First-principles data

formula  space group  theory  result
Ca2CdCl8Pb  P2/m  r2SCAN+rVV10  electric field gradient Vzz at Ca -0.77 ×10²¹ V/m²; Ca-site field-gradient asymmetry parameter 0.94; absolute value of eQV_zz/h at the calcium nucleus 0.759 MHz; highest ν_NQR(Ca) 0.147 MHz; electric field gradient Vzz at Pb 7.47 ×10²¹ V/m²; Pb-site field-gradient asymmetry parameter 0.63
La8Te4SeS3  R-3m  r2SCAN+rVV10  electric field gradient Vzz at Se -0.60 ×10²¹ V/m²; Se-site field-gradient asymmetry parameter 0.00; electric field gradient Vzz at S -0.15 ×10²¹ V/m²; S-site field-gradient asymmetry parameter 0.86; absolute value of eQV_zz/h at the sulfur nucleus 0.248 MHz; highest ν_NQR(S) 0.138 MHz
ReSc3Te2Y3  P-62m  DFT (r2SCAN)  electric field gradient Vzz at Y -7.56 ×10²¹ V/m²; Y-site field-gradient asymmetry parameter 0.33; electric field gradient Vzz at Sc -2.34 ×10²¹ V/m²; Sc-site field-gradient asymmetry parameter 0.82; absolute value of eQV_zz/h at the scandium nucleus 12.5 MHz; highest ν_NQR(Sc) 2.48 MHz
Br6Cl2MgNa6  Fm-3m  r2SCAN+rVV10  electric field gradient Vzz at Na -0.21 ×10²¹ V/m²; Na-site field-gradient asymmetry parameter 0.38; absolute value of eQV_zz/h at the sodium nucleus 0.524 MHz; highest ν_NQR(Na) 0.268 MHz; electric field gradient Vzz at Mg 0.00 ×10²¹ V/m²; electric field gradient Vzz at Br 5.44 ×10²¹ V/m²
La2NiSb2  P63/mmc  r2SCAN+rVV10  electric field gradient Vzz at La -1.31 ×10²¹ V/m²; La-site field-gradient asymmetry parameter 0.00; absolute value of eQV_zz/h at the lanthanum nucleus 6.50 MHz; highest ν_NQR(La) 1.39 MHz; electric field gradient Vzz at Ni 3.74 ×10²¹ V/m²; Ni-site field-gradient asymmetry parameter 0.00
Rb2GeBr5Cl  I4mm  r2SCAN+rVV10  electric field gradient Vzz at Rb 0.51 ×10²¹ V/m²; Rb-site field-gradient asymmetry parameter 0.00; absolute value of eQV_zz/h at the rubidium nucleus 1.64 MHz; highest ν_NQR(Rb) 0.821 MHz; electric field gradient Vzz at Ge -0.144 ×10²¹ V/m²; Ge-site field-gradient asymmetry parameter 0.00
Co2CuF9  C2  r2SCAN+U  electric field gradient Vzz at Cu -2.34 ×10²¹ V/m²; Cu-site field-gradient asymmetry parameter 0.05; absolute value of eQV_zz/h at the copper nucleus 12.4 MHz; highest ν_NQR(Cu) 6.22 MHz; electric field gradient Vzz at Co 19.7 ×10²¹ V/m²; Co-site field-gradient asymmetry parameter 0.17
AlCo2Nb2Sb  I-42d  DFT (r2SCAN)  electric field gradient Vzz at Sb 2.90 ×10²¹ V/m²; Sb-site field-gradient asymmetry parameter 0.00; absolute value of eQV_zz/h at the antimony nucleus 38.1 MHz; highest ν_NQR(Sb) 11.4 MHz